DFT results

FrRbNaSb in P-3m1, #164 was studied in r2SCAN+rVV10, where its E_hull equals 4 meV atom⁻¹, its theoretical density equals 4.29 g/cm³ and its DFT+SOC formation energy equals -0.539 eV atom⁻¹. Ag2CuPS4 in I-4 was studied in r2SCAN with spin–orbit coupling, where its undoped electrical conductivity over relaxation time at 900 K equals 0.0011 ×10¹⁸ per Ω m s.